Computed values

When tetragonal Cd2SeTe (P4/nmm, tetragonal) is calculated with PET-OMat-S (machine-learned potential), the unit-cell volume is 211.5 Å³, the number of formula units Z is 2 and the volume per atom is 26.44 Å³.